Computed values

[r²SCAN+rVV10] Ba3In2O6(001) on top of CuRhO2(01-12): interfacial work of separation = 1.18 J/m2, shortest interatomic distance across the interface = 2.11 angstrom, interfacial dipole = -1.77 eV
[r²SCAN+rVV10] BaSe(100) on top of KBr(100): interfacial work of separation = 0.556 J/m2, shortest interatomic distance across the interface = 3.28 angstrom, interfacial dipole = 0.166 eV
[r²SCAN+rVV10] NiAl(110)/Si-terminated CoSi(111) stack: interfacial work of separation = 3.41 J/m2, work of adhesion (lesser of the work of separation and twice the metal surface energy) = 3.41 J/m2, contact angle (CA) = 45 deg, vertical distance across the interface = 1.28 angstrom
[r²SCAN+rVV10] Na(110)/B-terminated MgB2(10−14) stack: interfacial work of separation = 1.20 J/m2, work of adhesion (lesser of the work of separation and twice the metal surface energy) = 0.53 J/m2, contact angle (CA) = 0 deg, vertical distance across the interface = 1.38 angstrom
[r²SCAN+rVV10] Fd-3m LaNi2(100) on P63mc AlN(11-20) (remark: this method failed a lab check: work of separation): interfacial work of separation = 2.30 J/m2
[r²SCAN+rVV10] AlGa3N4(010) [wurtzite (11-20)] on top of Sb2Te3(0001): interfacial work of separation = 0.47 J/m2, shortest interatomic distance across the interface = 2.86 angstrom, interfacial dipole = 0.62 eV
[r²SCAN+rVV10] Ir(110) on top of BP(110) (remark: this method failed a lab check: work of separation): interfacial work of separation = 4.07 J/m2
[r²SCAN+rVV10] Cu2S(102) on top of YOF(0001): interfacial work of separation = 0.389 J/m2, shortest interatomic distance across the interface = 2.25 angstrom, interfacial dipole = 0.785 eV
[r²SCAN+rVV10] PtSi(100) on top of Nb(110): interfacial work of separation = 3.99 J/m2, shortest interatomic distance across the interface = 2.41 angstrom, Φ(PtSi) − Φ(Nb) = 0.40 eV
[r²SCAN+rVV10] P63/mmc InGaO3(0001) on P42/mnm TiO2(110): interfacial work of separation = 0.51 J/m2, shortest interatomic distance across the interface = 1.88 angstrom, interfacial dipole = -0.27 eV
[r²SCAN+rVV10] I-4 Ni3P(110) on Fm-3m RbBr(100) (remark: this method failed a lab check: work of separation): interfacial work of separation = 0.417 J/m2
[r²SCAN+rVV10] ZnP2(001) on top of cubic C(100): interfacial work of separation = 1.54 J/m2, shortest interatomic distance across the interface = 1.90 angstrom, interfacial dipole = -1.10 eV
[r²SCAN+rVV10] GeSb2Te4(0001) on top of Ba2ZnSb2(010): interfacial work of separation = 0.50 J/m2, shortest interatomic distance across the interface = 3.49 angstrom
[r²SCAN+rVV10] PdAs2(110) on top of Sr2Nb5O9(001), coincidence cell 2: interfacial work of separation = 1.17 J/m2, shortest interatomic distance across the interface = 2.77 angstrom, Φ(PdAs2) − Φ(Sr2Nb5O9) = 3.51 eV
[r²SCAN+rVV10] GeAsSe(001) on top of ferroelectric orthorhombic ZrO2(100): interfacial work of separation = 0.477 J/m2, shortest interatomic distance across the interface = 2.95 angstrom, interfacial dipole = -0.805 eV
[r²SCAN+rVV10] Lu2O3(110) on top of cubic LaAlO3(110): interfacial work of separation = 1.85 J/m2, shortest interatomic distance across the interface = 2.12 angstrom, interfacial dipole = -0.83 eV